Computed values

compound; symmetry; theory; result
C12H11NO3; P-1, triclinic; r2SCAN+rVV10; unit cell volume (54 atoms) 480.1 Å³
Cd5HgS6; P31m, trigonal; DFT-r2SCAN; "unit cell volume (12 atoms) 306.1 Å³; volume per atom 25.50 Å³"
Cd5MgSe3Te3; Pm, monoclinic; DFT-HSE06; "unit cell volume 379.8 Å³; number of formula units Z 1"
FeSi-type RhSn; -; DFT-r2SCAN; unit cell volume (Z = 4) 136.9 Å³
HfTi7MnB18; R3m; DFT-r2SCAN; unit cell volume (hexagonal axes, Z = 3) 702.3 Å³
vacancy-ordered double perovskite Rb2ZrCl6; Fm-3m; DFT-PBEsol; unit cell volume (Z = 4) 1035 Å³
Au3Ta; P4/mmm, tetragonal; DFT-HSE06; "unit cell volume 69.75 Å³; number of atoms in the cell 4; volume per atom 17.44 Å³"
arsenopyrite AsFeS; -; SevenNet-l3i5 (machine-learned potential); unit cell volume (Z = 4) 173.7 Å³
AgMgCdInTe4; I-4; r2SCAN+rVV10; "unit cell volume 539.5 Å³; number of atoms in the cell 16"
tetragonal Si2W; I4/mmm, tetragonal; DFT-r2SCAN; "unit cell volume 80.52 Å³; number of formula units Z 2; volume per atom 13.42 Å³"
Al4Ga3SiSr2; P-4m2, tetragonal; DFT-PBEsol; unit cell volume (10 atoms) 206.7 Å³
F6InSbV; P3, trigonal; r2SCAN+U+rVV10; "unit cell volume 145.3 Å³; number of formula units Z 1"
CGe3Si2; I-4m2, tetragonal; DFT-PBEsol; "unit cell volume 214.8 Å³; number of atoms in the cell 12"
MoSe2; P-6m2, hexagonal; r2SCAN+D3(BJ); "unit cell volume 189.6 Å³; number of formula units Z 3"
GaLi2O4Rh; P2/m, monoclinic; DFT-r2SCAN; "unit cell volume (8 atoms) 72.86 Å³; volume per atom 9.107 Å³"
Cs3Na3H4F2; Amm2; SevenNet-l3i5 (machine-learned potential); unit cell volume (24 atoms) 557.8 Å³